Calculated properties

In the lab, unstrained RbCl (cubic, Fm-3m) shows a refractive index of 1.4936 (at 589 nm). In the lab, unstrained RbCl (rock-salt, Fm-3m) shows an electronic permittivity of 2.19 (square of optical refractive index). Calculations on CsCl-type RbCl (using the CsCl cell parameters) with DFT-PBEsol yield a mean clamped-ion dielectric constant of 2.565, a mean long-wavelength refractive index of 1.601 and a refractive index difference ne − no of 0.000.
With DFT-PBEsol, we obtain for Zn₂SSe (P4̄m2) (ε_biax = +4.5% in the (001) plane) (remark: doubtful) a mean clamped-ion dielectric constant of 6.915 and a mean long-wavelength refractive index of 2.630.
With DFT-PBEsol, we obtain for B₃P₂As (I4̄m2) (remark: doubtful) a mean clamped-ion dielectric constant of 9.553 and a mean long-wavelength refractive index of 3.091.
With DFT-PBEsol, we obtain for In₂ScN₃ (indium scandium nitride) (P3̄m1) (remark: doubtful) a mean clamped-ion dielectric constant of 9.635, an isotropic average of the lattice thermal conductivity tensor at room temperature of 9.655 W m-1 K-1, a basal-plane (⊥ c) lattice thermal conductivity at room temperature of 10.05 W m-1 K-1, a c-axis component of the lattice thermal conductivity tensor at room temperature of 8.859 W m-1 K-1, a lattice thermal conductivity (κxx + κyy + κzz)/3 at room temperature with one isotope per element of 9.661 W m-1 K-1 and a mean long-wavelength refractive index of 3.104.
With DFT-PBEsol, we obtain for ScInAl2N4 (P4mm) (remark: doubtful) a mean clamped-ion dielectric constant of 8.309 and a mean long-wavelength refractive index of 2.883.
With DFT-PBEsol, we obtain for InBN₂ (P4̄m2) (remark: doubtful) a mean clamped-ion dielectric constant of 8.361 and a mean long-wavelength refractive index of 2.892.
With DFT-PBEsol, we obtain for Al₃PAsSb (Imm2) (remark: doubtful) a mean clamped-ion dielectric constant of 10.28, an isotropic average of the lattice thermal conductivity tensor at room temperature of 26.45 W m-1 K-1, a lattice thermal conductivity (κxx + κyy + κzz)/3 at room temperature with one isotope per element of 26.75 W m-1 K-1 and a mean long-wavelength refractive index of 3.206.
Measurements on HfO2 (phase not stated) find an electronic permittivity of 4 (refractive index squared) and a refractive index of 1.95 (infrared). Calculations on t-HfO₂ with DFT-PBE yield a mean clamped-ion dielectric constant of 5.024, a mean long-wavelength refractive index of 2.241 and a refractive index difference ne − no of -0.119.
With DFT-PBEsol, we obtain for Ba₂ZnWO₆ (barium zinc tungsten oxide) (Fm3̄m) a mean clamped-ion dielectric constant of 4.989, a mean long-wavelength refractive index of 2.234 and a refractive index difference ne − no of 0.000.
With DFT-PBEsol, we obtain for YInN₂ (yttrium indium nitride) (R3̄m) (remark: doubtful) a mean clamped-ion dielectric constant of 9.914, an isotropic average of the lattice thermal conductivity tensor at room temperature of 7.367 W m-1 K-1, a basal-plane (⊥ c) lattice thermal conductivity at room temperature of 8.308 W m-1 K-1, a c-axis component of the lattice thermal conductivity tensor at room temperature of 5.485 W m-1 K-1, a lattice thermal conductivity (κxx + κyy + κzz)/3 at room temperature with one isotope per element of 7.371 W m-1 K-1 and a mean long-wavelength refractive index of 3.149.
With DFT-PBEsol, we obtain for Ca4SO3 (Pm-3m) a mean clamped-ion dielectric constant of 4.403, a mean long-wavelength refractive index of 2.098 and a refractive index difference ne − no of 0.000.
With DFT-PBEsol, we obtain for Zn4TeSe3 (P-43m) (remark: doubtful) a mean clamped-ion dielectric constant of 8.058 and a mean long-wavelength refractive index of 2.839.
Calculations on AlBN₂ (P3m1) with DFT (LDA) yield a mean clamped-ion dielectric constant of 4.874, a mean long-wavelength refractive index of 2.208 and a refractive index difference ne − no of 0.007.
With DFT-PBE, we obtain for TiSiO₄ (P4̄2₁m) a mean clamped-ion dielectric constant of 5.890 and a mean long-wavelength refractive index of 2.427.
With DFT-PBE, we obtain for Li₄HCl₃ (Pm3̄m) a mean clamped-ion dielectric constant of 3.107, a mean long-wavelength refractive index of 1.762 and a refractive index difference ne − no of 0.000.
In experiments on Si (Fd-3m), the electronic permittivity is 11.7 (from n squared) and the refractive index is 3.42 (infrared). Calculations on diamond cubic Si (Fd-3m) with DFT (LDA) yield a mean clamped-ion dielectric constant of 13.37, a mean long-wavelength refractive index of 3.657 and a refractive index difference ne − no of 0.000.
Calculations on Hf₂TiSiO₈ (Cmm2) with DFT-PBEsol yield a mean clamped-ion dielectric constant of 5.246 and a mean long-wavelength refractive index of 2.290.
With DFT (LDA), we obtain for RbAg₃Cl₄ (rubidium silver chloride) (Pm3̄m) a mean clamped-ion dielectric constant of 4.827, a mean long-wavelength refractive index of 2.197 and a refractive index difference ne − no of 0.000.
With DFT-PBEsol, we obtain for K₄HBr₃ (Pm3̄m) a mean clamped-ion dielectric constant of 2.663, a mean long-wavelength refractive index of 1.632 and a refractive index difference ne − no of 0.000.
With DFT-PBEsol, we obtain for Nb₃VFe₄Sb₄ (niobium vanadium iron antimonide) (P4̄3m) (remark: doubtful) a mean clamped-ion dielectric constant of 25.74 and a mean long-wavelength refractive index of 5.073.
Calculations on Ba₃ZrTi₂O₉ (barium zirconium titanium oxide) (P3̄m1) with DFT-PBEsol yield a mean clamped-ion dielectric constant of 6.007, a mean long-wavelength refractive index of 2.451 and a refractive index difference ne − no of -0.004.
Calculations on AlB₂P₂As (I4̄m2) with DFT-PBEsol (remark: doubtful) yield a mean clamped-ion dielectric constant of 10.41 and a mean long-wavelength refractive index of 3.227.
With DFT-PBEsol, we obtain for Li₂TaNbO₆ (lithium tantalum niobium oxide) (R3̄) a mean clamped-ion dielectric constant of 5.906, a mean long-wavelength refractive index of 2.430 and a refractive index difference ne − no of 0.111.
With DFT (LDA), we obtain for Cs₄I₃Cl (Im3̄m) a mean clamped-ion dielectric constant of 3.557, a mean long-wavelength refractive index of 1.886 and a refractive index difference ne − no of 0.000.